First-principles data

r2SCAN run on hexagonal VSe (P6₃/mmc) finished: mean linear thermal expansion at 300 K = 11.1 ppm/K, mean linear thermal expansion from 300 to 1000 K = 11.7 ppm/K, fully quasi harmonic thermal expansion at 300 K = 11.6 ppm/K, mean Gruneisen parameter at 300 K = 1.30, thermal pressure at 300 K = 2.7 MPa/K, zero point swelling = 0.50 % of volume
r2SCAN run on hexagonal Pt₂YB (P6₂22) finished: mean linear thermal expansion at 300 K = 7.5 ppm/K, mean linear thermal expansion from 300 to 1000 K = 8.2 ppm/K, fully quasi harmonic thermal expansion at 300 K = 7.9 ppm/K, mean Gruneisen parameter at 300 K = 1.69, thermal pressure at 300 K = 3.8 MPa/K, zero point swelling = 0.39 % of volume
r2SCAN run on SrAl2O4 (P63) finished: mean linear thermal expansion at 300 K = 5.5 ppm/K, mean linear thermal expansion from 300 to 1000 K = 6.9 ppm/K, fully quasi harmonic thermal expansion at 300 K = 5.6 ppm/K, mean Gruneisen parameter at 300 K = 0.66, thermal pressure at 300 K = 1.4 MPa/K, zero point swelling = 0.69 % of volume
r2SCAN+U run on rhombohedral NiLaO₃ (R3̄c) finished: mean linear thermal expansion at 300 K = 10.4 ppm/K, fully quasi harmonic thermal expansion at 300 K = 11.1 ppm/K, electrons part of thermal expansion = 0.1 ppm/K, mean Gruneisen parameter at 300 K = 1.73, thermal pressure at 300 K = 5.2 MPa/K, zero point swelling = 0.76 % of volume [measured: linear thermal expansion coefficient 12.5 10⁻⁶/K (rhombohedral)]
r2SCAN run on hexagonal Al₅Co₂ (P6₃/mmc) finished: mean linear thermal expansion at 300 K = 9.5 ppm/K, mean linear thermal expansion from 300 to 1000 K = 10.6 ppm/K, fully quasi harmonic thermal expansion at 300 K = 9.9 ppm/K, mean Gruneisen parameter at 300 K = 1.45, thermal pressure at 300 K = 3.9 MPa/K, zero point swelling = 0.63 % of volume
r2SCAN run on cubic Al₄Pt₁₃Y₆ (Im3̄m) finished: mean linear thermal expansion at 300 K = 8.6 ppm/K, mean linear thermal expansion from 300 to 1000 K = 8.9 ppm/K, fully quasi harmonic thermal expansion at 300 K = 9.0 ppm/K, mean Gruneisen parameter at 300 K = 1.88, thermal pressure at 300 K = 4.0 MPa/K, zero point swelling = 0.29 % of volume
r2SCAN run on cubic Cu₃Mn (Pm3̄m) finished: mean linear thermal expansion at 300 K = 15.8 ppm/K, mean linear thermal expansion from 300 to 1000 K = 16.4 ppm/K, fully quasi harmonic thermal expansion at 300 K = 17.4 ppm/K, mean Gruneisen parameter at 300 K = 1.97, thermal pressure at 300 K = 6.3 MPa/K, zero point swelling = 0.59 % of volume